Calculated properties

With DFT (PBE), we obtain for CaPd5 [P6/mmm] a unit cell volume of 110.5 Å³ and a number of atoms in the cell of 6.
With SevenNet-l3i5 (machine-learned potential), we obtain for Ni2Zn2SbAs [No. 99] a unit cell volume of 92.65 Å³, a number of atoms in the cell of 6 and a volume per atom of 15.44 Å³.
Calculations on Pb3HgSTe3 [No. 160] with HSE06 hybrid DFT yield a unit cell volume (hexagonal axes, 24 atoms) of 738.0 Å³ and a volume per atom of 30.75 Å³.
With r2SCAN meta-GGA, we obtain for BiScRuO6 [No. 163] a unit cell volume of 225.7 Å³ and a number of atoms in the cell of 18.
Calculations on CrRhNi2 [No. 119] with MACE-MPA-0 (machine-learned potential) yield a unit cell volume of 96.42 Å³ and a number of formula units Z of 2.
With HISS+SOC, we obtain for Pb3CdTe4 [No. 47] a unit cell volume (Z = 1) of 259.9 Å³.
With MACE-MPA-0 (machine-learned potential), we obtain for La2ZrN2S2 [No. 187] a unit cell volume of 144.7 Å³, a number of atoms in the cell of 7 and a volume per atom of 20.67 Å³.
With PET-MAD-S 1.6 (machine-learned potential), we obtain for TaIr2Ga [I4/mmm] a unit cell volume of 121.2 Å³ and a number of formula units Z of 2.
Calculations on ZnCd5Se2Te4 [No. 156] with r2SCAN meta-GGA yield a unit cell volume (Z = 1) of 383.3 Å³.
Calculations on Ti3TaGa2C2 [No. 156] with r2SCAN meta-GGA yield a unit cell volume (8 atoms) of 109.7 Å³.
Calculations on SnGe3Se4 [No. 12] with DFT (PBEsol) yield a unit cell volume (16 atoms) of 361.9 Å³.
With PET-OMat-S (machine-learned potential), we obtain for K4BeBi2 [No. 166] a unit cell volume (hexagonal axes, Z = 3) of 912.0 Å³.
With DFT (PBEsol), we obtain for SrTiO3 [No. 38] a unit cell volume (Z = 2) of 118.5 Å³.
With r2SCAN meta-GGA, we obtain for YNiSiN [No. 129] a unit cell volume of 108.3 Å³ and a number of formula units Z of 2.
Calculations on Ag2IrNiCu2Al2 [No. 115] with r2SCAN meta-GGA yield a unit cell volume of 109.5 Å³ and a number of formula units Z of 1.
Calculations on DyMnO3 [No. 185] with PBE+U yield a unit cell volume of 387.0 Å³ and a number of atoms in the cell of 30.
Calculations on K2CO3 [No. 14] with r2SCAN meta-GGA yield a unit cell volume of 372.0 Å³, a number of atoms in the cell of 24 and a volume per atom of 15.50 Å³.
With DFT (PBEsol), we obtain for ZrS2 [No. 29] a unit cell volume (12 atoms) of 233.3 Å³.
Calculations on Al8As3Sb5 [No. 160] with DFT (PBEsol) yield a unit cell volume (hexagonal axes) of 1290 Å³, a number of atoms in the cell of 48 and a volume per atom of 26.87 Å³.
Calculations on Hf2Mn [No. 227] with r2SCAN meta-GGA yield a unit cell volume of 1830 Å³ and a number of formula units Z of 32.
Calculations on Mg3NiSc4 [No. 229] with r2SCAN meta-GGA yield a unit cell volume of 334.9 Å³, a number of formula units Z of 2 and a volume per atom of 20.93 Å³.
With MEAM (force field), we obtain for Mn3Co7 [No. 123] (remark: not the ground state) a unit cell volume of 112.8 Å³ and a number of formula units Z of 1.
With rev-vdW-DF2, we obtain for WSe2 [R-3m] a unit cell volume (hexagonal axes, Z = 3) of 181.2 Å³ and a volume per atom of 20.13 Å³.
With rVV10, we obtain for CSe2 [No. 136] a unit cell volume (6 atoms) of 176.3 Å³.